Simulation summary

DFT-r2SCAN run on Nb₃Te₂ (I4/mmm) finished: volumetric mass density = 7.60 g cm⁻³, decomposition energy ΔEd (compound minus competing phases) = 2 meV/atom, atomization energy per atom = 5.18 eV per atom, density of states at the Fermi level = 0.50 per eV per atom
DFT-r2SCAN run on Ag₂S (P2₁2₁2₁) finished: volumetric mass density = 7.50 g cm⁻³; vs experiment: Ag2S (acanthite, P21/c): density 7.22 g/cm³ (from specific gravity)
DFT-r2SCAN run on CrTa₅W₄ (P4/mmm) finished: volumetric mass density = 17.1 g cm⁻³
DFT-r2SCAN run on NO₃S₄TaZr₃ (C2/m) finished: volumetric mass density = 6.58 g cm⁻³, decomposition energy ΔEd (compound minus competing phases) = 107 meV/atom, atomization energy per atom = 6.48 eV per atom
r2SCAN+rVV10 run on chalcopyrite AlCuTe₂ finished: volumetric mass density = 5.31 g cm⁻³, decomposition energy ΔEd (compound minus competing phases) = -32 meV/atom, atomization energy per atom = 3.62 eV per atom; vs experiment: density 5.5 g/cm³ (chalcopyrite)
DFT-r2SCAN run on Cu₅Ni₂Sb₄Sn₄ (P-3m1) finished: volumetric mass density = 8.06 g cm⁻³, decomposition energy ΔEd (compound minus competing phases) = 33 meV/atom, atomization energy per atom = 3.51 eV per atom, density of states at the Fermi level = 0.37 per eV per atom
DFT-r2SCAN run on AlN₅Zr₃ (Amm2) finished: volumetric mass density = 5.59 g cm⁻³, decomposition energy ΔEd (compound minus competing phases) = 74 meV/atom, atomization energy per atom = 6.65 eV per atom, density of states at the Fermi level = 0.12 per eV per atom
r2SCAN+D3(BJ) run on NbS₄W (P-6m2) finished: volumetric mass density = 6.008 g cm⁻³, nearest-neighbor distance averaged over all atoms = 2.436 Å, a-axis lattice constant = 3.248 Å, c-axis lattice parameter = 12.25 Å, mean Nb-site bond distance (CN = 6) = 2.452 Å